Within r2SCAN+U, CuCr3O8 in C2/m is found to have a high-frequency edge of the phonon DOS of 971 cm-1, a highest LO phonon frequency at Γ of 958 cm-1, a centroid of the phonon DOS of 404 cm-1, an equivalent Debye temperature for the first phonon frequency moment of 775 K, a maximum phonon gap of 245 cm-1 and a vibrational energy at 0 K of 75.1 meV per atom.
Within LAK, In2GaP3 in Pmn21 is found to have a computed largest spacing between adjacent energy levels near the Fermi level of 1.775 eV and a computed energy gap between occupied and unoccupied states of 1.775 eV.
Ga5N2P2Sb in R3m was studied in PET-MAD-S 1.6 (machine-learned potential), where its shear modulus (VRH average) equals 46.16 GPa, its isotropic Young's modulus in the Voigt–Reuss–Hill (VRH) scheme equals 118.0 GPa, its c11 equals 139.8 GPa, its c12 equals 63.46 GPa, its c13 equals 46.68 GPa and its c33 equals 214.5 GPa.
Within r2SCAN+rVV10, Cs2SnIBr3 in I4mm is found to have a volume of 44 A^3/atom.
Within r2SCAN+rVV10, C12H14O2S in P-1 is found to have a principal component of the electric field gradient at the sulfur site of -20.1 ×10²¹ V/m², a sulfur electric field gradient (EFG) asymmetry parameter of 0.18, a magnitude of C_Q(S) of 33.7 MHz and a highest ν_NQR(S) of 16.9 MHz.
Within DFT-r2SCAN, SrPa2O6 in P-3m1 is found to have a r2SCAN Boltzmann-transport lattice thermal conductivity κ_l along the best-conducting direction at 300 K of 8.21 W m-1 K-1.
Ba2CuAuSb2 in P-6m2 was studied in r2SCAN+rVV10, where its elastic modulus c11 equals 111 GPa, its elastic modulus c12 equals 39.6 GPa, its elastic modulus c13 equals 28.9 GPa, its elastic modulus c33 equals 67.9 GPa and its elastic modulus c44 equals 30.2 GPa.
K3PuSi2O7 in Cmcm was studied in DFT-r2SCAN, where its VB1–VB2 splitting in the spin channel of the VBM equals 0.00 eV.
TaCuSn2 in P4/nmm was studied in DFT-r2SCAN, where its incompressibility equals 126 GPa.
Within DFT-r2SCAN, D019 ZrNi3 in P63/mmc is found to have a Zr-4d N(E_F) per eV per Zr atom of 0.16 and a Ni-3d N(E_F) per eV per Ni atom of 0.28.
Within DFT-HSE06, the Cd_{Ti} defect in Ti2Pd3 in C2/m (1 in 12) (remark: doubtful) is found to have a substitutional energy of 0.4 eV.
Ni5InSe in P4/mmm was studied in DFT-r2SCAN, where its L* value equals 82, its CIELAB a* equals -1, its CIE b* equals 13 and its C* value in CIELAB color space equals 14.